At the DFT-r2SCAN level, AsAu3Mg4 in R-3m, #166 shows a convex hull distance ΔE_hull of 116 meV per atom, a cohesive energy of 3.02 eV atom⁻¹, a density of states at the Fermi level of 0.28 per eV per atom, a bare linear specific-heat coefficient γb of 5.20 mJ/(mol K²), a density of 8.75 g cm⁻³ and a ΔHf (incl. SOC) of -0.531 eV atom⁻¹.